La6O12Zr [R-3], neutral oxygen vacancy defect (next to 1 Zr), 38-atom simulation cell
functional: DFT (r2SCAN)
largest shift of a host atom: 0.275 Å

Au3GeSr [C2/m], neutral native strontium interstitial, 30-atom simulation cell
functional: DFT (r2SCAN)
largest shift of a host atom: 0.735 Å

B2HfNi2 [I4/mmm], neutral nickel-on-boron antisite, 25-atom simulation cell
functional: DFT (r2SCAN)
largest shift of a host atom: 0.265 Å

AgAuK4P2 [C2/m], neutral phosphorus-on-silver antisite, 32-atom simulation cell
functional: DFT (r2SCAN)
largest shift of a host atom: 0.461 Å

Ba2GeTe5 [Cm], neutral Te interstitial, 32-atom cell
functional: DFT-PBEsol
largest shift of a host atom: 1.798 Å